DFT results

Q: What does r²SCAN+rVV10 give for K2Cd(SeCN)4·2H2O in C2/c?
A: The lattice vibrational entropy at 50 K is 101 J/(mol K), the lattice vibrational entropy at 100 K is 233 J/(mol K), the lattice vibrational entropy at 200 K is 428 J/(mol K), the lattice vibrational entropy at 298 K is 569 J/(mol K), the lattice vibrational entropy at 600 K is 853 J/(mol K) and the lattice vibrational entropy at 1000 K is 1082 J/(mol K).

Q: What does PBEsol+DMFT give for Co2TiSi2 in I4/mmm (on the lattice of Co2HfSi2)?
A: The linear specific heat coefficient γ is 8.990 mJ/(mol K²).

Task: estimate the DFT-r2SCAN result for Ti4Fe2Si5 in Ibam.
Answer: distance to the convex hull 44 meV atom⁻¹, energy of cohesion 5.30 eV/atom, DOS at the Fermi level 0.46 per eV per atom, γ_band 12.0 mJ/(mol K²) and mass density 4.90 g/cc

Q: What does PBEsol+DMFT give for Rh4NiAu in P4/mmm?
A: The linear specific heat coefficient γ is 30.078 mJ/(mol K²).

Q: What does DFT-r2SCAN give for Sc3Mg2Ag4 in P-3m1?
A: The distance to the convex hull is 41 meV atom⁻¹, the energy of cohesion is 3.20 eV/atom, the DOS at the Fermi level is 0.77 per eV per atom, the γ_band is 16.38 mJ/(mol K²) and the mass density is 5.79 g/cc.

Task: estimate the DFT-r2SCAN result for TaCo2Ir in P4/mmm.
Answer: distance to the convex hull 12 meV atom⁻¹, energy of cohesion 6.45 eV/atom, DOS at the Fermi level 0.56 per eV per atom, γ_band 5.32 mJ/(mol K²), mass density 15.67 g/cc and formation energy E_f calculated with spin–orbit coupling (SOC) -0.321 eV/atom

Q: What does PBEsol+DMFT give for the Ir4Co(110) surface in I4/m (4.2 Å film)?
A: The linear specific heat coefficient γ is 30.240 mJ/(mol K²).

Task: estimate the r²SCAN+rVV10 result for Cd2Sn2SbAs3 in C2.
Answer: lattice vibrational entropy at 50 K 60.0 J/(mol K), lattice vibrational entropy at 100 K 138.4 J/(mol K), lattice vibrational entropy at 200 K 252.8 J/(mol K), lattice vibrational entropy at 298 K 327.2 J/(mol K), lattice vibrational entropy at 600 K 464.0 J/(mol K) and lattice vibrational entropy at 1000 K 564.8 J/(mol K)

Q: What does r²SCAN+U give for Sr3Mn2FeO9 in P-3m1?
A: The lattice vibrational entropy at 50 K is 15 J/(mol K), the lattice vibrational entropy at 100 K is 72 J/(mol K), the lattice vibrational entropy at 200 K is 204 J/(mol K), the lattice vibrational entropy at 298 K is 316 J/(mol K), the lattice vibrational entropy at 600 K is 549 J/(mol K) and the lattice vibrational entropy at 1000 K is 734 J/(mol K).

Q: What does DFT-r2SCAN give for NiInTiS3 in P21/m?
A: The distance to the convex hull is 85 meV atom⁻¹, the energy of cohesion is 4.38 eV/atom, the DOS at the Fermi level is 0.46 per eV per atom, the γ_band is 6.54 mJ/(mol K²) and the mass density is 4.51 g/cc.

Q: What does DFT-r2SCAN give for BaCa2MgSi2O8 in P-3?
A: The molar heat capacity at constant volume at 50 K is 38 J/(mol K), the molar heat capacity at constant volume at 100 K is 108 J/(mol K), the molar heat capacity at constant volume at 200 K is 202 J/(mol K), the molar heat capacity at constant volume at 298 K is 252 J/(mol K), the molar heat capacity at constant volume at 600 K is 315 J/(mol K) and the molar heat capacity at constant volume at 1000 K is 336 J/(mol K).

Q: What does DFT-r2SCAN give for MgHfPd3 in Cm?
A: The distance to the convex hull is 95 meV atom⁻¹, the energy of cohesion is 4.76 eV/atom, the DOS at the Fermi level is 0.49 per eV per atom, the γ_band is 5.80 mJ/(mol K²), the mass density is 10.58 g/cc and the formation energy E_f calculated with spin–orbit coupling (SOC) is -0.688 eV/atom.

In experiments on VN (B1, Fm-3m), the Sommerfeld coefficient is 8.6 mJ/(mol K²) (low-temperature specific heat). In experiments on VN (NaCl type, Fm-3m), the band gap is 0 eV (a metal, no gap).
Q: What does PBEsol+DMFT at 600 K with a fixed double counting, paramagnetic give for VN (vanadium nitride) in P63/mmc (double counting: fixed, bands: pbesol, kelvin: 600)?
A: The paramagnetic DMFT band gap is 0.0 eV, the DMFT quasiparticle mass enhancement m*/mb is 1.31, the γ per formula unit (DMFT) is 4.3 mJ/(mol K²), the maximum persistent local magnetic moment along one axis in the paramagnetic state (DMFT) is 0.22 μ_B and the max. local √⟨m_z²⟩ (DMFT) is 1.75 μ_B.

Task: estimate the DFT-r2SCAN result for Zr2Rh5GaB2 in P4/mbm.
Answer: distance to the convex hull 15 meV atom⁻¹, energy of cohesion 6.25 eV/atom, DOS at the Fermi level 0.36 per eV per atom, γ_band 8.5 mJ/(mol K²) and mass density 9.73 g/cc

Q: What does DFT-r2SCAN give for La3Pd3Ga8 in Immm?
A: The distance to the convex hull is 61 meV atom⁻¹, the energy of cohesion is 4.11 eV/atom, the DOS at the Fermi level is 0.42 per eV per atom, the γ_band is 13.9 mJ/(mol K²) and the mass density is 7.83 g/cc.

Task: estimate the r²SCAN+rVV10 result for La2NiP in Cmcm.
Answer: distance to the convex hull 45 meV atom⁻¹, energy of cohesion 5.22 eV/atom, DOS at the Fermi level 0.56 per eV per atom, γ_band 5.28 mJ/(mol K²) and mass density 5.86 g/cc

Q: What does r²SCAN, quasi-harmonic to first order, at constant pressure, with the electrons' part, if any give for LaIrP in I41md?
A: The heat capacity at constant pressure at room temperature (r2SCAN) is 72.9 J/(mol K).

Task: estimate the DFT-r2SCAN result for TiCuSi in Pnma.
Answer: distance to the convex hull 0.0 meV atom⁻¹, energy of cohesion 4.99 eV/atom, DOS at the Fermi level 0.56 per eV per atom, γ_band 3.96 mJ/(mol K²) and mass density 5.68 g/cc

Q: What does PET-OMAD-S (machine-learned potential) give for Sr2CdO3 in P-3m1?
A: The lowest zone-centre optic mode frequency (negative when imaginary) is 87.60 cm-1, the αV/3 (300 K) is 11.89 ×10⁻⁶ K⁻¹, the basal-plane linear expansion coefficient α⊥ at room temperature is 11.94 ×10⁻⁶ K⁻¹, the αc at room temperature is 11.81 ×10⁻⁶ K⁻¹, the Gruneisen gamma at room temperature is 1.583 and the CP(T = 300 K) is 136.14 J/(mol K).

Q: What does DFT-r2SCAN give for Ti5VC6 in C2/m?
A: The lattice vibrational entropy at 50 K is 2 J/(mol K), the lattice vibrational entropy at 100 K is 19 J/(mol K), the lattice vibrational entropy at 200 K is 83 J/(mol K), the lattice vibrational entropy at 298 K is 154 J/(mol K), the lattice vibrational entropy at 600 K is 322 J/(mol K) and the lattice vibrational entropy at 1000 K is 466 J/(mol K).

Task: estimate the DFT-r2SCAN result for PdPt2Au8 in C2/m.
Answer: distance to the convex hull 18 meV atom⁻¹, energy of cohesion 3.91 eV/atom, DOS at the Fermi level 0.29 per eV per atom, γ_band 7.5 mJ/(mol K²), mass density 18.61 g/cc and formation energy E_f calculated with spin–orbit coupling (SOC) -0.022 eV/atom

Q: What does PBEsol+DMFT give for CoPt3 in P4/nmm?
A: The linear specific heat coefficient γ is 58.84 mJ/(mol K²).

Task: estimate the PBEsol+DMFT result for MgZrPd2 in P4/mmm.
Answer: linear specific heat coefficient γ 6.620 mJ/(mol K²)

Task: estimate the DFT-PBEsol result for CdPbP2 in I-42d.
Answer: lowest zone-centre optic mode frequency (negative when imaginary) 47.31 cm-1, αV/3 (300 K) 4.775 ×10⁻⁶ K⁻¹, Gruneisen gamma at room temperature 0.565, CP(T = 300 K) 92.36 J/(mol K) and entropy S at T = 298.15 K 146.56 J/(mol K)

Q: What does DFT-r2SCAN give for Sr2LaSi4 in Immm?
A: The distance to the convex hull is 21 meV atom⁻¹, the energy of cohesion is 4.34 eV/atom, the DOS at the Fermi level is 0.48 per eV per atom, the γ_band is 7.84 mJ/(mol K²) and the mass density is 4.09 g/cc.

Task: estimate the PBEsol+DMFT result for Nb3VTe8 in P-6m2.
Answer: linear specific heat coefficient γ 50.58 mJ/(mol K²)

Q: What does DFT-r2SCAN give for La8Co2C in C2/m?
A: The distance to the convex hull is 77 meV atom⁻¹, the energy of cohesion is 4.43 eV/atom, the DOS at the Fermi level is 0.84 per eV per atom, the γ_band is 21.7 mJ/(mol K²) and the mass density is 6.22 g/cc.

Task: estimate the PBEsol+DMFT result for FeNiP in P-62m (+5.4% shear strain between [11-20] and [0001]).
Answer: linear specific heat coefficient γ 33.66 mJ/(mol K²)

Task: estimate the DFT-r2SCAN result for YScS2 in R3m.
Answer: distance to the convex hull 31 meV atom⁻¹, energy of cohesion 5.68 eV/atom, DOS at the Fermi level 0.20 per eV per atom, γ_band 1.92 mJ/(mol K²) and mass density 4.18 g/cc

Task: estimate the DFT-r2SCAN result for Pd12CuAl3 in P4/mmm.
Answer: distance to the convex hull 60 meV atom⁻¹, energy of cohesion 4.46 eV/atom, DOS at the Fermi level 0.83 per eV per atom, γ_band 31.4 mJ/(mol K²) and mass density 10.23 g/cc

Q: What does PBEsol+DMFT give for the (11-20) surface of Ti2CoNi2Si4 in P3m1 (5.8 Å film)?
A: The linear specific heat coefficient γ is 10.008 mJ/(mol K²).

Task: estimate the DFT-r2SCAN result for Ni2PtIn in P4/mmm.
Answer: distance to the convex hull 85 meV atom⁻¹, energy of cohesion 4.57 eV/atom, DOS at the Fermi level 0.59 per eV per atom, γ_band 5.52 mJ/(mol K²), mass density 12.72 g/cc and formation energy E_f calculated with spin–orbit coupling (SOC) -0.219 eV/atom